Simulation summary

With r2SCAN+rVV10, we obtain for CoSBr (Pmmn) a magnetic moment of 0.00 μB/formula unit. Calculations on HfMn2S6 (P-3m1) with DFT (r2SCAN) yield a magnetic moment of 6.00 μB/formula unit. Calculations on Pa3Si5Se2 (I4/mmm) with DFT (r2SCAN) yield a magnetic moment of 0.00 μB/formula unit. Calculations on TlSbS4 (Pcca) with r2SCAN+rVV10 yield a magnetic moment of 0.00 μB/formula unit. With hybrid DFT (HSE06), we obtain for Fe3PdPtNi2 (P-1) (remark: doubtful: the cells may be in different spin or electronic states, so their differences needn't come from the stated change; another spin order may be lower) a magnetic moment of 11.70 μB/formula unit. Calculations on SrPd3Be2 (P6/mmm) with DFT (r2SCAN) yield a magnetic moment of 0.00 μB/formula unit. With DFT (r2SCAN), we obtain for Mg10Zn5RuF32 (Pmmm) a magnetic moment of 0.00 μB/formula unit. With r2SCAN+U, we obtain for In2CrSbO8 (Cmmm) a magnetic moment of 0.00 μB/formula unit.